compound, space group, case, method, remark, result
Sr3TiRuO7, "I4mm, #107", -, r2SCAN meta-GGA, -, n(Ti 3d) per atom summed over filled states 2.0; centroid of the occupied Ti 3d PDOS (E_F = 0) -4.79 eV; n(Ru 4d) per atom summed over filled states 5.9; centroid of the occupied Ru 4d PDOS (E_F = 0) -4.10 eV; n(O 2p) per atom summed over filled states 5.1; centroid of the occupied O 2p PDOS (E_F = 0) -3.85 eV
Nb3Ir4Ge4, "Immm, #71", -, r2SCAN meta-GGA, -, DOS within ~0.4 eV of E_F 0.489 states/eV per atom
BaSrZn2Ge2, "P-3m1, #164", -, r2SCAN meta-GGA, -, ε_2 at 0.5 eV excluding the intraband (Drude) term 8.6; ε_2 at 0.75 eV excluding the intraband (Drude) term 10; ε_2 at 1 eV excluding the intraband (Drude) term 7.8; ε_2 at 1.25 eV excluding the intraband (Drude) term 11; ε_2 at 1.5 eV excluding the intraband (Drude) term 20; ε_2 at 2 eV excluding the intraband (Drude) term 19
Cd2ZnGaSi2As5S, "P1, #1", -, HSEsol, without LO-TO splitting, ω_max(Γ) 453 cm⁻¹
Ti2NbB2, "P4/mbm, #127", -, PET-MAD-S 1.6 (machine-learned potential), -, elastic modulus C44 112.3 GPa; VRH Poisson's ratio 0.280; polycrystalline longitudinal sound velocity 7.168 km/s; polycrystalline shear wave velocity 3.961 km/s; Debye temperature from elastic constants 572.4 K
K2TlTaO4, "Fmm2, #42", -, r2SCAN meta-GGA, -, heat of formation -2.18 eV per atom
ordered Mg0.5Zn0.5S, "P-4m2, #115", Zn vacancy (V(Zn)), HSE06 hybrid DFT, further charges may be stable, (2+/0) level relative to the valence band maximum 0.90 eV; (2+/0) level's depth below the conduction band minimum 2.91 eV; (0/2-) level relative to the valence band maximum 1.54 eV; (0/2-) level's depth below the conduction band minimum 2.27 eV
1L ZrNCl on a TaS2 electrode, -, -, r2SCAN+rVV10 with HSE06 band edges, "this method failed a lab check: a barrier's change between two contacts, against spectra", E_c − E_F at the interface 1.49 eV; E_F − E_v at the interface 1.39 eV